orthorhombic BaYCuTe3 in Cmcm, orthorhombic, antisite Cu on the Y sublattice; r²SCAN+rVV10 with HSE06 band edges (remark: further charges may be stable); (1-/2-) level relative to the valence band maximum: 0.14 eV; (1-/2-) level's depth below the conduction band minimum: 1.02 eV
cubic ordered Hg0.25Cd0.75Se in P-43m, cubic, F dopant on a Se site; HSE06 hybrid DFT; (1+/0) level relative to the valence band maximum: 1.07 eV; (1+/0) level's depth below the conduction band minimum: 0.00 eV